1. CaLaSe₂ [P4/mmm], biaxially strained by -1.5% in the (001) plane: HSEsol+SOC theoretical band gap 0.00 eV
2. Co₃Ga [Pm3̄m], +2% equibiaxial strain in (001), other strain components zero: WC total magnetic moment per atom 1.00 Bohr magnetons per atom
3. InPSeS₃ [P1]: r2SCAN+rVV10 average phonon frequency of the In atoms 119 cm^-1, average phonon frequency of the P atoms 399 cm^-1, average phonon frequency of the Se atoms 142 cm^-1, average phonon frequency of the S atoms 247 cm^-1
4. Ge₃Si₁₃ [P1]: r2SCAN meta-GGA E_above_hull 5 meV per atom, E_coh 4.52 eV per atom, calculated density 2.94 g/cm³